Calculated properties

Task: estimate the r2SCAN with HSE06 band edges result for a potassium vacancy defect in Ca6K2Si4O15 (P2/c, No. 13) (at the chemical potential limit most favorable to the defect) (remark: further charges may be stable).
Answer: defect formation energy at mid-gap -0.04 eV

Q: What does r2SCAN+rVV10 give for Ba2CaPt4Bi3 (P-4m2)?
A: The Bi 6p electron count per atom (filled states) is 3.7 and the EF-referenced center of mass of the occupied Bi 6p partial DOS is -3.41 eV.

Task: estimate the DFT-r2SCAN result for CuYbAs2 (P4/nmm, No. 129).
Answer: magnetic moment 0.00 μ_B/atom

Task: estimate the r2SCAN+rVV10 result for CdYbRb2As2 (P-4m2, No. 115).
Answer: bulk-to-shear modulus ratio 1.87, P-wave velocity VP 2.97 km s⁻¹, shear wave velocity 1.66 km s⁻¹, average sound velocity 1.85 km s⁻¹, Debye temperature 176 K and minimum lattice thermal conductivity 0.36 W/mK

Task: estimate the DFT-r2SCAN result for Nb3Ge2 (P4/mbm, No. 127).
Answer: superconducting energy gap 1.4 meV, relative variation of the superconducting energy gap Δ 41 %, London length λL 73 nm, SC coherence length (ξ) 30 nm, γ (with electron-phonon mass enhancement) 15 mJ/(K² mol of formula units) and electronic density of states N(EF) for both spin directions 0.66 per eV per atom

Q: What does DFT (LDA) give for FeMn3Y2Si4 (P-4m2, No. 115) ([001]–[110] shear strain: +4.5%)?
A: The density of electronic states g(E) within roughly 0.2 eV on either side of the Fermi level is 0.533 states/eV per atom, the spin polarization near the Fermi level is -9.20 % and the largest local magnetic moment (spin contribution) is 1.768 μ_B.

Task: estimate the DFT-r2SCAN result for Ag2MgGeS4 (P-42m, No. 111).
Answer: effective mass of electrons 0.31 m0

Q: What does r2SCAN+U give for CrCoMg14O16 (P4/mmm, No. 123)?
A: The first-neighbor distance r(Mg–O) is 2.01 angstrom, the first-neighbor distance r(Cr–O) is 2.06 angstrom and the first-neighbor distance r(Co–O) is 2.11 angstrom.

Task: estimate the r2SCAN+rVV10 shifted to the HSE06 gap result for SiSeS (P21/c, No. 14).
Answer: a-axis refractive index at 589 nm 2.23, refractive index at 589 nm for light polarized along b 2.38 and RI (λ = 589 nm, ⊥ ab plane) 2.47

Q: What does DFT-r2SCAN give for W2V3Ti (P-3m1, No. 164)?
A: The L* is 82, the redness (a*) is -1, the CIELAB b* is 3 and the C* value in CIELAB color space is 3.

Q: What does DFT-r2SCAN give for Ru12Hf2P7 (P-6, No. 174) (remark: metallic, and in good metals electrons carry most of the heat)?
A: The bulk-to-shear modulus ratio is 2.22, the P-wave velocity VP is 6.38 km s⁻¹, the shear wave velocity is 3.38 km s⁻¹, the average sound velocity is 3.78 km s⁻¹, the Debye temperature is 470 K and the minimum lattice thermal conductivity is 1.3 W/mK.

Task: estimate the BEEF-vdW result for Hf2Ti3Cr2N7 (R3m, No. 160).
Answer: density of electronic states g(E) within roughly 0.4 eV on either side of the Fermi level 0.346 states/eV per atom, spin polarization near the Fermi level -16.35 % and largest local magnetic moment (spin contribution) 2.401 μ_B